AgTeCl (C2/m); r²SCAN+rVV10; reflectance at a wavelength of 450 nm: 19 %; reflectance at a wavelength of 550 nm: 27 %; reflectance at a wavelength of 633 nm: 23 %; reflectance at a wavelength of 650 nm: 22 %
Y6Mg23Pt (Fm-3m, cubic); r2SCAN; reflectance at a wavelength of 450 nm: 69 %; reflectance at a wavelength of 550 nm: 69 %; reflectance at a wavelength of 633 nm: 69 %; reflectance at a wavelength of 650 nm: 68 %
CaNi2Si3 (Cmcm, orthorhombic); r2SCAN; reflectance at a wavelength of 450 nm: 48 %; reflectance at a wavelength of 550 nm: 54 %; reflectance at a wavelength of 633 nm: 56 %; reflectance at a wavelength of 650 nm: 56 %
D019 MoCo3; r2SCAN; reflectance at a wavelength of 450 nm: 69 %; reflectance at a wavelength of 550 nm: 66 %; reflectance at a wavelength of 633 nm: 66 %; reflectance at a wavelength of 650 nm: 66 %
Ta2Se2S (P2_1/m, monoclinic); r2SCAN; reflectance at a wavelength of 450 nm: 35 %; reflectance at a wavelength of 550 nm: 36 %; reflectance at a wavelength of 633 nm: 34 %; reflectance at a wavelength of 650 nm: 33 %
Sr2CuOsO6 (I4/m); r²SCAN+U; reflectance at a wavelength of 450 nm: 24 %; reflectance at a wavelength of 550 nm: 24 %; reflectance at a wavelength of 633 nm: 21 %; reflectance at a wavelength of 650 nm: 20 %
Ac4Rh3 (C2/m, monoclinic); r2SCAN; reflectance at a wavelength of 450 nm: 50 %; reflectance at a wavelength of 550 nm: 49 %; reflectance at a wavelength of 633 nm: 48 %; reflectance at a wavelength of 650 nm: 48 %
CaIr2Ga5 (Immm, orthorhombic); r2SCAN; reflectance at a wavelength of 450 nm: 54 %; reflectance at a wavelength of 550 nm: 53 %; reflectance at a wavelength of 633 nm: 52 %; reflectance at a wavelength of 650 nm: 53 %
Sc4GaAsTe2 (P2/m, monoclinic); r2SCAN; reflectance at a wavelength of 450 nm: 39 %; reflectance at a wavelength of 550 nm: 35 %; reflectance at a wavelength of 633 nm: 38 %; reflectance at a wavelength of 650 nm: 39 %
Zr6RhAs2 (P-62m, hexagonal); r2SCAN; reflectance at a wavelength of 450 nm: 51 %; reflectance at a wavelength of 550 nm: 57 %; reflectance at a wavelength of 633 nm: 55 %; reflectance at a wavelength of 650 nm: 58 %
Ti4SiB (P4/mcc, tetragonal); r2SCAN; reflectance at a wavelength of 450 nm: 49 %; reflectance at a wavelength of 550 nm: 50 %; reflectance at a wavelength of 633 nm: 48 %; reflectance at a wavelength of 650 nm: 48 %
NiRhTe4 (P2/m, monoclinic); r²SCAN+rVV10; reflectance at a wavelength of 450 nm: 57 %; reflectance at a wavelength of 550 nm: 61 %; reflectance at a wavelength of 633 nm: 61 %; reflectance at a wavelength of 650 nm: 61 %
Sc3Pd2Zn9 (Immm, orthorhombic); r2SCAN; reflectance at a wavelength of 450 nm: 48 %; reflectance at a wavelength of 550 nm: 61 %; reflectance at a wavelength of 633 nm: 66 %; reflectance at a wavelength of 650 nm: 67 %
Ir2CrAl (I4/mmm, tetragonal); r2SCAN; reflectance at a wavelength of 450 nm: 57 %; reflectance at a wavelength of 550 nm: 57 %; reflectance at a wavelength of 633 nm: 56 %; reflectance at a wavelength of 650 nm: 56 %
NiIrCuSn (F-43m, cubic); r2SCAN; reflectance at a wavelength of 450 nm: 48 %; reflectance at a wavelength of 550 nm: 49 %; reflectance at a wavelength of 633 nm: 49 %; reflectance at a wavelength of 650 nm: 51 %
Ca5AuPb4 (P4/mmm, tetragonal); r2SCAN; reflectance at a wavelength of 450 nm: 36 %; reflectance at a wavelength of 550 nm: 64 %; reflectance at a wavelength of 633 nm: 74 %; reflectance at a wavelength of 650 nm: 75 %